Calculated properties

In experiments on unstrained MnNiO3 (R-3), the ordered moment is 2.2 μB (for Mn, neutron diffraction).
Q: What does MGGAC give for ilmenite-type MnNiO3 ((0001) in-plane biaxial strain of -2%)?
A: The largest single-site spin moment (m_max) is 2.704 μ_B.

Q: What does hybrid DFT (HSE06) give for AlFeB2O6 in R-3, rhombohedral (remark: not the ground state)?
A: The largest single-site spin moment (m_max) is 4.254 μ_B.

Q: What does PBE0 give for PdNiF6 in R-3, rhombohedral?
A: The largest single-site spin moment (m_max) is 1.792 μ_B.

Q: What does HISS give for C14H10Cl4FeO2S7 in P-1 (at 4 GPa)?
A: The largest single-site spin moment (m_max) is 4.057 μ_B.

Q: What does DD-r2SCANH give for InSnCrF6 in P3, trigonal?
A: The largest single-site spin moment (m_max) is 2.902 μ_B.

Q: What does HSEsol give for NbMn2Te6 in C2/m (+1.6% biaxial strain in the (010) plane)?
A: The largest single-site spin moment (m_max) is 3.999 μ_B.

Task: estimate the MS-B86bl result for Rb2CuBr3Cl in Amm2 (on the lattice of Rb2AgBr3Cl).
Answer: largest single-site spin moment (m_max) 0.489 μ_B

Task: estimate the r2SCAN+D3(BJ) result for CuNb2O6 in P-1, triclinic (remark: not the ground state).
Answer: largest single-site spin moment (m_max) 0.695 μ_B